crystal	space group	system	functional	remark	result
amorphous Si70B24Zr6 oxynitride with 22% N	-	-	r²SCAN	a learned potential made the glass	static dielectric constant ε<sub>0</sub> 4.846
Mg4Pt2In5	P2/m	-	r²SCAN	-	ρλ along the worst axis 18.8 ×10⁻¹⁶ Ω m²
minrecordite (CaZn(CO<sub>3</sub>)<sub>2</sub>)	-	O self-interstitial (O<sub>i</sub>)	r2SCAN with HSE06 band edges	-	ZPL energy for electron capture by the -1 charge state 3.41 eV; Franck–Condon shift for electron capture at charge -1 2.10 eV; average phonon energy for electron capture in charge state -1 89 meV; classical electron capture barrier ΔE<sub>b</sub> (initial charge -1) 0.20 eV; full width at half maximum of the emission band at room temperature for electron capture at charge -1 1.05 eV
Mg3Au2Zn4	C2/m	(010) surface, 6.4 Å film	N12	doubtful: it includes the strain energy of another functional's geometry	surface energy γ 1.02 J m-2
CdSiAsP	No. 24	-	r²SCAN	signs depend on the cell's orientation	Pockels coefficient r<sub>63</sub> 3.61 pm/V; Pockels coefficient r<sub>41</sub> 3.57 pm/V; Pockels coefficient r<sub>52</sub> 3.45 pm/V
C<sub>5</sub>H<sub>5</sub>BClNO<sub>2</sub>	No. 14	-	HSE06	-	theoretical bandgap 4.92 eV
Zr3B3N	P-3m1	-	r²SCAN	-	volume 11.8 Å3/atom
Cu<sub>4</sub>TiTe<sub>4</sub>	No. 121	-	PBEsol	-	lowest zone-centre optic mode frequency (negative when imaginary) 61.76 cm-1
TiSi<sub>2</sub>C<sub>3</sub>	No. 8	substitutional Bi impurity at the Si site (Bi<sub>Si</sub>) (site 1 of 4), 1 in 16	LMBJ	-	theoretical largest E<sub>g</sub> near the Fermi energy 1.855 eV; theoretical HOMO-LUMO gap 0.000 eV
LaRh<sub>2</sub>Si	No. 63	-	r²SCAN	-	wavelength at the reflectance minimum 410 nm; reflectance at the dip minimum 47 %
Ba<sub>5</sub>RhAu	No. 15	-	r²SCAN	-	volume 49.0 Å3/atom
Ra<sub>2</sub>ScCuO<sub>4</sub>	No. 123	substitutional Sn impurity at the Sc site (Sn<sub>Sc</sub>), 1 in 4	r²SCAN	-	largest on-site spin moment 0.022 μ_B